When WC-type RuB is calculated with r²SCAN, the Drude plasma energy is 6.0 eV, the Fermi-surface rms of the electron group velocity is 0.74 ×10⁶ m/s, the ħω_ln is 35 meV, the λ-weighted rms phonon frequency √⟨ω²⟩ is 43 meV, the λ⟨(ħω)²⟩ is 450 meV² and the energy below which phonons contribute 50% of the EPC constant λ is 32 meV. We ran PBEsol+SOC on TiOsP [P-62m] and found that its Drude plasma energy is 2.7 eV, its Fermi-surface rms of the electron group velocity is 0.22 ×10⁶ m/s, its total density of states at E_F (spin up + spin down) is 0.79 per eV per atom, its EPC constant λ is 1.21, its transport EPC parameter is 1.21 and its phonon energy ħω where cumulative λ_tr(ω) reaches λ_tr/2 is 10 meV. When Hf2Pd [No. 139] is calculated with PBEsol+SOC, the Drude plasma energy is 4.6 eV, the Fermi-surface rms of the electron group velocity is 0.53 ×10⁶ m/s, the total density of states at E_F (spin up + spin down) is 0.56 per eV per atom, the EPC constant λ is 0.33, the transport EPC parameter is 0.32 and the phonon energy ħω where cumulative λ_tr(ω) reaches λ_tr/2 is 11 meV. When La2ZrPd9 [No. 123] is calculated with r²SCAN, the Drude plasma energy is 3.9 eV, the Fermi-surface rms of the electron group velocity is 0.65 ×10⁶ m/s, the total density of states at E_F (spin up + spin down) is 0.24 per eV per atom, the EPC constant λ is 0.13, the transport EPC parameter is 0.14 and the phonon energy ħω where cumulative λ_tr(ω) reaches λ_tr/2 is 14 meV. We ran PBEsol+SOC on TiNb3Ir4 [No. 123] and found that its Drude plasma energy is 5.7 eV, its Fermi-surface rms of the electron group velocity is 0.50 ×10⁶ m/s, its ħω_ln is 9.7 meV, its λ-weighted rms phonon frequency √⟨ω²⟩ is 14 meV, its λ⟨(ħω)²⟩ is 200 meV² and its energy below which phonons contribute 50% of the EPC constant λ is 11 meV. We ran r²SCAN on TiP [P63/mmc] and found that its plasma energy ħω_p along a is 3.1 eV and its c-axis plasma frequency is 2.2 eV. When SrAu3In3 [Pmmn] is calculated with PBEsol+SOC, the Drude plasma energy is 4.4 eV, the Fermi-surface rms of the electron group velocity is 0.68 ×10⁶ m/s, the total density of states at E_F (spin up + spin down) is 0.36 per eV per atom, the EPC constant λ is 0.41, the transport EPC parameter is 0.41 and the phonon energy ħω where cumulative λ_tr(ω) reaches λ_tr/2 is 6.7 meV. We ran PBEsol+SOC on LaIrIn5 [No. 123] and found that its plasma energy ħω_p along a is 4.8 eV and its c-axis plasma frequency is 3.7 eV.